First-principles data

Formula & Symmetry & Method & Remark & Result \\
\hline
ErYNCl₃ & C2/m, No. 12 & HSE & 4f levels left out & theoretical band gap E_g 3.14 eV \\
SrNi₂F₆ & P-31m, No. 162 & r2SCAN+U and HSE06 & - & highest infrared-active longitudinal optical mode frequency 502 1/cm \\